Sn4GeTe4Se (R3m) / r²SCAN+rVV10 / electron band mass 0.21 m_e
MnSnMoO6 (P42nm) / r²SCAN+U / electron band mass 1.50 m_e
ScSbO4 (P2/c) / vdW-DF3-opt1 / electron band mass 0.50 m_e
Ba2CdSeO6 (Fm-3m) / HSE06 / electron band mass 0.24 m_e
Lu2TaNbO8 (P2) / WC / electron band mass 4.14 m_e
KTlF3 (P-1) / r2SCAN / electron band mass 0.94 m_e
C4H10O3S (P21/c) / r²SCAN+rVV10 / electron band mass 1.80 m_e
C12H13N7O3 (P-1) / r²SCAN+rVV10 / electron band mass 11.00 m_e
CsCuSe (P63/mmc) / PBEsol / electron band mass 0.08 m_e
HoYCBr2 (P3m1) / r²SCAN+rVV10 / electron band mass 0.50 m_e
CoV2O6 (cobalt metavanadate) (P21/c) / r²SCAN+U / electron band mass 6.70 m_e
C18H18N4O4 (P-1) / r²SCAN+rVV10 / electron band mass 7.40 m_e
Zn4As8O7 (P3), carriers: electrons / HSE06 with spin-orbit coupling where it matters, over all directions / electron band mass 0.35 m_e
tetrafluoromethane phase II, at 2 GPa / PBEsol+D3(BJ) / electron band mass 0.95 m_e
Pb3SnTe4 (Pmn21) / r²SCAN+rVV10 / electron band mass 0.56 m_e
RaRhF5 (Immm) / r2SCAN / electron band mass 0.79 m_e